Au2CuTa (space group No. 123) by r2SCAN meta-GGA => bulk modulus B0 183 GPa
amorphous zirconium-oxygen (33.3 at.% Zr and 66.7 at.% O), Ag_i, mean over sites by HSE06 hybrid DFT (remark: this method missed its lab check; a learned potential made the glass) => ε_vert(0→-1) − E_VBM 4.80 eV, unrelaxed charge transition level, energy below E_CBM, 0 → -1 in the 0 geometry 0.38 eV, ε_vert(-1→0) − E_VBM 2.94 eV, unrelaxed charge transition level, energy below E_CBM, -1 → 0 in the -1 geometry 2.24 eV
BiCoO3 (bismuth cobaltate) (space group No. 62) by r2SCAN+U => mean atoms-in-molecules (AIM) basin volume for Bi 16.3 Å^3, mean atoms-in-molecules (AIM) basin volume for Co 7.6 Å^3, mean atoms-in-molecules (AIM) basin volume for O 11.7 Å^3
NiO6RhTe (space group No. 102) by r2SCAN+U => average spin moment per Ni atom including induced moments 2 μB, average spin moment per Rh atom including induced moments 1 μB